Simulation summary

| Compound | Space group | Theory | Unit cell volume (hexagonal axes) [Å³] | Number of formula units Z |
|---|---|---|---|---|
| intermetallic SrMg2Au2Al2 | R-3m | PBEsol | 462.4 | 3 |